{"compound": "PtIrNi2Al4", "space_group": "Pmm2", "method": "BLYP", "cell volume V (Z = 1) [Å³]": 111.0}
{"compound": "InB5As6", "space_group": "Amm2", "method": "DFT (LDA)", "cell volume V (Z = 2) [Å³]": 459.5, "volume per atom [Å³]": 19.15}
{"compound": "Cd3Zn3SeTe5", "space_group": "Cm", "method": "DFT-PBEsol", "cell volume V [Å³]": 720.1, "number of atoms in the cell": 24}
{"compound": "Sc3Bi2", "space_group": "#83", "method": "r2SCAN+rVV10", "cell volume V (Z = 4) [Å³]": 515.2}
{"compound": "Na3Tb2TmS6", "space_group": "#12", "method": "DFT-r2SCAN", "cell volume V [Å³]": 540.5, "number of formula units Z": 2}
{"compound": "Ga2AlN2As", "space_group": "#8", "method": "DFT-HSE06", "cell volume V [Å³]": 169.4, "number of formula units Z": 2, "volume per atom [Å³]": 14.11}
{"compound": "BaScGa", "space_group": "#129", "method": "DFT-r2SCAN", "cell volume V [Å³]": 185.4, "number of formula units Z": 2, "volume per atom [Å³]": 30.90}
{"compound": "MgHf2Ti3Ni6", "space_group": "#71", "method": "DFT-r2SCAN", "cell volume V (Z = 2) [Å³]": 344.1}
{"compound": "RbAcSn2O6", "space_group": "#8", "method": "DFT-r2SCAN", "cell volume V [Å³]": 276.2, "number of formula units Z": 2}
{"compound": "Zn4S3Se", "space_group": "Cm", "method": "MACE-MPA-0+D3(BJ) (machine-learned potential)", "cell volume V [Å³]": 324.7, "number of formula units Z": 2, "volume per atom [Å³]": 20.29}
{"compound": "Nb5Bi2", "space_group": "I4/mmm", "method": "DFT-r2SCAN", "cell volume V (14 atoms) [Å³]": 310.2}
{"compound": "Pd2CuAuZn", "space_group": "#63", "method": "DFT-r2SCAN", "cell volume V (Z = 4) [Å³]": 288.9}
{"compound": "BaZnSi", "space_group": "#187", "method": "DFT-r2SCAN", "cell volume V (3 atoms) [Å³]": 80.19, "volume per atom [Å³]": 26.73}
{"compound": "CsK2Na2H5", "space_group": "#12", "method": "DFT-r2SCAN", "cell volume V [Å³]": 437.9, "number of formula units Z": 2}
{"compound": "Co", "space_group": "#225", "method": "DFT-PBEsol", "cell volume V [Å³]": 41.44, "number of atoms in the cell": 4, "volume per atom [Å³]": 10.36}
{"compound": "MgCdSe2", "space_group": "#164", "method": "MACE-MPA-0 (machine-learned potential)", "cell volume V (12 atoms) [Å³]": 269.9, "volume per atom [Å³]": 22.50}
{"compound": "NaMgVO4", "space_group": "#148", "method": "DFT-r2SCAN", "cell volume V (hexagonal axes, 42 atoms) [Å³]": 576.7, "volume per atom [Å³]": 13.73}
{"compound": "YbPdLi4", "space_group": "#216", "method": "DFT-r2SCAN", "cell volume V (Z = 4) [Å³]": 431.8, "volume per atom [Å³]": 17.99}
{"compound": "BiAuPdSn", "space_group": "P3m1", "method": "PET-MAD-S 1.6 (machine-learned potential)", "cell volume V (Z = 1) [Å³]": 91.97, "volume per atom [Å³]": 22.99}
{"compound": "Ag4Sn2S2Te3Se", "space_group": "#1", "method": "HISS", "cell volume V [Å³]": 350.6, "number of atoms in the cell": 12}
{"compound": "ZrTiTa4Mo6", "space_group": "#12", "method": "PET-OMat-S (machine-learned potential)", "cell volume V [Å³]": 406.8, "number of formula units Z": 2}
{"compound": "NaLi2F3", "space_group": "P-3m1", "method": "DFT-r2SCAN", "cell volume V (6 atoms) [Å³]": 55.80, "volume per atom [Å³]": 9.300}
{"compound": "LiGaSiSe4", "space_group": "#23", "method": "HSEsol", "cell volume V [Å³]": 343.1, "number of formula units Z": 2}
{"compound": "K4FeTe3", "space_group": "#12", "method": "DFT-r2SCAN", "cell volume V [Å³]": 1263, "number of atoms in the cell": 32}